We ran r2SCANh on ordered Mg0.8Zn0.2Se in R3m and found that its atomic volume is 25.5 Å³ per atom.
We ran hybrid DFT (HSE06) on Pd6AuCu intermetallic in P4/mmm and found that its C44 is 55.17 GPa, its ν_VRH is 0.394, its longitudinal acoustic velocity (polycrystalline average) is 4.155 km/s, its transverse wave speed cT in a polycrystalline solid is 1.740 km/s and its Debye characteristic temperature from elastic data is 238.1 K.
We ran DFT (r2SCAN) on the (011) facet of Y4RhPd3 intermetallic in Pmm2 (a half layer of Y termination above Y, Pd and Rh) and found that its work function is 3.22 eV.
When lithium niobium molybdenum sulfide (LiNbMoS4) in P2/m (temperature: 300) is calculated with r2SCAN+rVV10, the phonon thermal conductivity along the c axis at 300 K from r2SCAN Boltzmann transport calculations is 2.42 W/mK.